Crystal & Symmetry & Method & Result \\
\hline
CsTlPu2Cl8 & P2/m & r2SCAN+rVV10 & volume per atom 33.9 Å³ per atom \\
PbSnGeTe3 & Cm & DFT-r2SCAN & total magnetic moment per atom 0.00 μB per atom \\